{"formula": "monoclinic Ga2O3", "case": "Al_{Ga}–Cl_{O} center", "xc": "r2SCAN", "binding energy (positive if they attract) (Al_Ga(0) + Cl_O(+1) → Al_Ga–Cl_O(+1)) [eV]": -0.06}
{"formula": "CuAu-I ordered InGaAs2", "sg": "P-4m2", "case": "Zn on Ga's site next to interstitial H, an ordered alloy", "xc": "HSE06", "binding energy (positive if they attract) (Zn_Ga(-1) + H_i(+1) → Zn_Ga–H_i(0)) [eV]": 0.68}